Simulation summary

trigonal Mo3Nb4Ru2 (P-3m1, No. 164)
functional: r²SCAN
cell volume (Z = 1): 145.6 Å³

monoclinic La2MgO6Zr (P2_1/c, No. 14)
functional: r²SCAN
unit cell volume (20 atoms): 265.2 Å³